Within r²SCAN, Na2IrF6 (sodium hexafluoroiridate(IV)) (P42/mnm, #136) is found to have a dNN(Ir–F) of 1.93 Å and a dNN(Na–F) of 2.23 Å.

InSb3P6O24 (Pc, #7) was studied in r²SCAN, where its dNN(P–O) equals 1.49 Å, its dNN(Sb–O) equals 1.93 Å and its dNN(In–O) equals 2.08 Å.

Within r2SCAN+rVV10, IrMn2Te6 (P-31m, #162) is found to have a dNN(Ir–Te) of 2.67 Å and a dNN(Mn–Te) of 2.71 Å.

Within r²SCAN, Ba2Pd4InAs3 (P-4m2) is found to have a dNN(Pd–As) of 2.58 Å, a dNN(Pd–In) of 2.69 Å and a dNN(Ba–Pd) of 3.41 Å.

Within r²SCAN, YCa6S8 (Fm-3m, #225) is found to have a dNN(Y–S) of 2.73 Å and a dNN(Ca–S) of 2.84 Å.

Within r2SCAN+U, CoAgPO4 (I-4, #82) is found to have a dNN(P–O) of 1.54 Å, a dNN(Co–O) of 1.97 Å and a dNN(Ag–O) of 2.38 Å.

Bi2RhMg8 (C2/m, #12) was studied in r²SCAN, where its dNN(Mg–Rh) equals 2.76 Å, its minimum Mg–Mg interatomic distance equals 2.82 Å and its dNN(Mg–Bi) equals 2.92 Å.

Within r²SCAN, Y3Mg3Cu2Ga (P-62m) is found to have a dNN(Mg–Ga) of 2.75 Å, a dNN(Mg–Cu) of 2.86 Å and a dNN(Y–Cu) of 3.03 Å.

Within r2SCAN+rVV10, ordered W0.75Mo0.25Se2 (P-6m2, #187) is found to have a dNN(Mo–Se) of 2.53 Å and a dNN(W–Se) of 2.53 Å.

Within r²SCAN, Ac2CeLiS5 (Cmc21, #36) is found to have a dNN(Li–S) of 2.38 Å, a dNN(Ce–S) of 2.74 Å and a dNN(Ac–S) of 3.00 Å.

Bi2TmTl3Se6 (C2/m, #12) was studied in r2SCAN+rVV10, where its dNN(Tm–Se) equals 2.84 Å, its dNN(Bi–Se) equals 2.94 Å and its dNN(Tl–Se) equals 3.24 Å.

Na2AuInCl6 (P1) was studied in r2SCAN+rVV10, where its dNN(Au–Cl) equals 2.29 Å, its dNN(In–Cl) equals 2.47 Å and its dNN(Na–Cl) equals 2.72 Å.

RhNiLaSbP (P4/nmm, #129) was studied in r²SCAN, where its dNN(Ni–P) equals 2.24 Å, its dNN(Rh–P) equals 2.50 Å, its dNN(Ni–Sb) equals 2.60 Å and its dNN(La–Rh) equals 3.16 Å.

Within r²SCAN, VTa3S6 (P6322, #182) is found to have a dNN(V–S) of 2.43 Å and a dNN(Ta–S) of 2.47 Å.

Within r²SCAN, Ru2NaP2 (I4/mmm, #139) is found to have a dNN(Ru–P) of 2.31 Å and a dNN(Na–P) of 3.11 Å.

Within r²SCAN, V12Si3As (Pmmm, #47) is found to have a minimum V–V interatomic distance of 2.28 Å, a dNN(V–Si) of 2.60 Å and a dNN(V–As) of 2.63 Å.

GaNiBa (P213, #198) was studied in r²SCAN, where its dNN(Ni–Ga) equals 2.38 Å and its dNN(Ba–Ni) equals 2.89 Å.

Within r2SCAN+rVV10, PaTh2Na3Te6 (C2/m, #12) is found to have a dNN(Na–Te) of 3.13 Å, a dNN(Pa–Te) of 3.14 Å and a dNN(Th–Te) of 3.14 Å.

RuCeSi2 (P21/m, #11) was studied in r²SCAN, where its dNN(Ru–Si) equals 2.35 Å and its dNN(Ce–Si) equals 2.99 Å.

Ba6SbTe2I3 (C2/m, #12) was studied in r2SCAN+rVV10, where its dNN(Ba–Sb) equals 3.38 Å, its dNN(Ba–Te) equals 3.44 Å and its dNN(Ba–I) equals 3.58 Å.

Within r²SCAN, Ir3CoY2Si4 (P-4m2, #115) is found to have a dNN(Co–Si) of 2.38 Å, a dNN(Ir–Si) of 2.38 Å and a dNN(Y–Ir) of 3.10 Å.

HgCu2Ba3O6 (P4/mmm, #123) was studied in r2SCAN+U, where its dNN(Cu–O) equals 1.97 Å, its dNN(Hg–O) equals 1.97 Å and its dNN(Ba–O) equals 2.70 Å.

Within r2SCAN+rVV10, Pu2TlKCl8 (P2/m, #10) is found to have a dNN(Pu–Cl) of 2.84 Å, a dNN(K–Cl) of 3.15 Å and a dNN(Tl–Cl) of 3.17 Å.

C20H18Br4Cl2I2N2O2 (P-1, #2) was studied in r2SCAN+rVV10, where its dNN(C–H) equals 1.08 Å, its dNN(C–O) equals 1.22 Å, its dNN(C–N) equals 1.34 Å, its minimum C–C interatomic distance equals 1.35 Å, its dNN(C–Cl) equals 1.72 Å and its dNN(C–Br) equals 1.88 Å.

CrSrCs2I6 (C2/m, #12) was studied in r2SCAN+U+rVV10, where its dNN(Cr–I) equals 2.80 Å, its dNN(Sr–I) equals 3.20 Å and its dNN(Cs–I) equals 3.89 Å.

Zr2Co2Ir (Immm) was studied in r²SCAN, where its minimum Co–Co interatomic distance equals 2.22 Å, its dNN(Co–Ir) equals 2.52 Å and its dNN(Zr–Co) equals 2.57 Å.

Y2Rh5AlB2 (P4/mbm) was studied in r²SCAN, where its dNN(Rh–B) equals 2.23 Å, its dNN(Rh–Al) equals 2.69 Å and its dNN(Y–B) equals 2.71 Å.

Within r²SCAN, K2IF5 (P-1, #2) is found to have a dNN(I–F) of 2.03 Å and a dNN(K–F) of 2.55 Å.

Within r²SCAN, Zn3Au2Sr (C2/m, #12) is found to have a dNN(Au–Zn) of 2.57 Å, a minimum Zn–Zn interatomic distance of 2.58 Å and a dNN(Sr–Zn) of 3.31 Å.

layered double perovskite MnBi2Cs4Cl12 was studied in r2SCAN+U+rVV10, where its dNN(Mn–Cl) equals 2.51 Å, its dNN(Bi–Cl) equals 2.58 Å and its dNN(Cs–Cl) equals 3.71 Å.

Within r²SCAN, Rh6FeTi5 (Immm, #71) is found to have a dNN(Ti–Rh) of 2.55 Å and a dNN(Ti–Fe) of 2.69 Å.

C16H12N2O6Zn (P-1, #2) was studied in r2SCAN+rVV10, where its dNN(H–O) equals 0.98 Å, its dNN(H–C) equals 1.08 Å, its minimum C–C interatomic distance equals 1.21 Å, its dNN(C–O) equals 1.25 Å, its dNN(N–C) equals 1.32 Å and its dNN(Zn–O) equals 1.99 Å.